Calculated properties

Formula & Space group & Functional & Remark & Energy of formation [eV/atom] & observed \\
\hline
calcium dihydride & P4$_2$/mnm & hybrid DFT (HSE06) & - & -0.5 & CaH2 (Pnma): formation enthalpy -44.5 kcal/mol, or -0.643 eV/atom (298 K) \\
Au$_2$In$_2$Sb & P$\bar{3}$m1 & revTPSS & doubtful: it includes the strain energy of another functional's geometry & 0.0 & - \\
Ag$_3$Au$_2$Zn & Cmmm & DFT (r2SCAN) & - & -0.1 & - \\
Fe$_5$Ga & P4/mmm & DFT-PBEsol & - & 0.0 & - \\
Ag2ZnGeTe4 & I-4 & hybrid DFT (HSE06) & doubtful: it includes the strain energy of another functional's geometry & -0.3 & - \\
Pb$_3$Zn$_5$S$_6$Te$_2$ & P3m1 & r2SCAN+rVV10+SOC & - & -0.6 & - \\
Zr$_2$S$_4$Br$_3$Cl & P1 & SCAN & doubtful: it includes the strain energy of another functional's geometry & -1.5 & - \\
Hg$_3$S$_2$I$_2$ & Imma & r2SCAN+rVV10 & - & -0.3 & - \\
HfSbTe & Immm & SevenNet-0 (machine-learned potential) & doubtful: it relaxed to a cell whose proportions differ from the given one's by over 8% & -0.7 & - \\
CsGeSb & P6$_3$mc & DFT-PBEsol & - & -0.2 & - \\
Zr$_3$Zn$_4$In$_2$ & C2/m & DFT (r2SCAN) & - & -0.4 & - \\
Ag$_{11}$In$_9$ & P2/m & DFT (r2SCAN) & - & -0.1 & - \\
Eu$_2$PdPtGe$_6$ & Amm2 & MACE-MPA-0 (machine-learned potential) & - & -0.6 & - \\
HfSi$_3$C$_4$ & R3m & hybrid DFT (HSE06) & - & -0.1 & - \\
AuSn2Sb3 & Cc & PET-OMat-S (machine-learned potential) & - & 0.0 & - \\
CsBiHgTe$_3$ & Cmcm & r2SCAN+rVV10 & - & -0.6 & - \\
Nb$_2$CP MAX phase & - & DFT (r2SCAN) & - & -0.9 & - \\
LaSb$_2$O$_4$I & P4/mmm & r2SCAN+D3(BJ)-ATM & - & -2.1 & - \\
Li$_5$Pd$_4$Pt & R$\bar{3}$m & DFT (r2SCAN) & - & -0.5 & - \\
Nb$_4$FeGe & P4/mcc & DFT (r2SCAN) & - & -0.2 & - \\
LiBi2Cl7 & P-1 & r2SCAN+rVV10 & - & -1.4 & - \\
Sr$_2$CaRhO$_6$ & Fm$\bar{3}$m & DFT (r2SCAN) & - & -2.2 & - \\
BaPdCuGa & R3m & AM05 & - & -0.4 & - \\
AlB2-type chromium diboride & - & SCAN & - & -0.4 & formation enthalpy -30 kcal/mol (hexagonal) \\
GeBiSe$_3$ & R$\bar{3}$ & DFT (LDA) & - & -0.3 & - \\
GeWO$_4$ & C2/c & r2SCAN+U & - & -1.7 & - \\
La$_2$ZnO$_4$ & C2/m & DFT (r2SCAN) & - & -3.1 & - \\
LaCdGa$_2$Al & I$\bar{4}$m2 & DFT (r2SCAN) & - & -0.5 & - \\
Yb$_2$TeO$_6$ & P321 & DFT (r2SCAN) & - & -2.5 & - \\
Dy5Hf3N8 & R-3m & DFT (r2SCAN) & - & -2.0 & - \\
BaCu & R$\bar{3}$m & r2SCAN+rVV10 & - & 0.0 & - \\
ordered Hf$_{0.5}$Zr$_{0.5}$N & R$\bar{3}$m & DFT (r2SCAN) & - & -1.9 & - \\